{"formula": "CdZn4Se4S", "sg": "Imm2", "case": "S vacancy", "xc": "r²SCAN with HSE06 band edges", "remark": "further charges may be stable", "(+2/0) thermodynamic transition level above the valence band edge [eV]": 0.89, "(+2/0) thermodynamic transition level below the conduction band edge [eV]": 1.40}
{"formula": "Ta₅Si₃/Si(001) Schottky contact, with segregated In", "xc": "r²SCAN with HSE06 band edges", "remark": "this method failed its lab check", "Ec − EF at the interface [eV]": 0.54, "EF − Ev at the interface [eV]": 0.58}
{"formula": "VP₂O₇", "sg": "P2₁, no. 4", "xc": "r²SCAN+U", "formation enthalpy [eV per atom]": -2.5}
{"formula": "Na4AgBr5", "sg": "R-3m", "xc": "r²SCAN+rVV10", "formation energy relative to the convex hull [meV per atom]": 6, "cohesion energy [eV per atom]": 3.03, "density [g cm⁻³]": 3.95}
{"formula": "hexagonal WC(101̄0)/cubic KH(100) interface", "xc": "r²SCAN+rVV10", "remark": "this method failed a lab check: work of separation", "work of separation per unit area [J m-2]": 0.416}
{"formula": "C15 HfCo₂", "sg": "Fd3̄m, no. 227", "xc": "PET-OMat-S (machine-learned potential)", "bulk elastic modulus [GPa]": 169, "experimental value": "bulk modulus 167 GPa"}
{"formula": "Tl₂BaCaI₆", "sg": "R3, no. 146", "xc": "r²SCAN+rVV10", "modulus of the calcium nuclear quadrupole coupling e²Qq/h [MHz]": 0.114, "position of the highest-frequency peak in the calcium NQR spectrum [MHz]": 0.024}
{"formula": "PdGa", "sg": "P2₁3, no. 198", "case": "p-type conduction", "xc": "HSE06 + SOC", "maximum PF/τ at 300 K [×10¹⁰ W/(m K² s)]": 4.6, "maximum PF/τ at 600 K [×10¹⁰ W/(m K² s)]": 16, "maximum PF/τ at 900 K [×10¹⁰ W/(m K² s)]": 28}
{"formula": "Zr3MnO", "sg": "Pm-3m", "case": "-2% uniaxial strain along [110]", "xc": "r²SCAN+rVV10", "DOS near EF (about ±0.2 eV) [states/eV per atom]": 0.707, "DOS spin polarization near EF [%]": -30.92, "largest local magnetic moment (spin contribution) [μ_B]": 4.069, "elastic strain energy [meV per atom]": 3.396, "uniaxial stress σ (positive in tension) [GPa]": -3.095}
{"formula": "CaNi₂TeO₆", "sg": "R3, no. 146", "xc": "r²SCAN+U", "volume per atom [Å^3/atom]": 11}
{"formula": "Hf₂Pd₄In₃", "sg": "P3̄m1, no. 164", "xc": "r²SCAN", "real part of the relative permittivity at 633 nm": 1.6, "absorptive part ε2 of the complex permittivity for 633 nm light": 14}
{"formula": "Nb5Si3B", "sg": "P63/mcm", "xc": "r²SCAN", "bulk elastic modulus [GPa]": 213}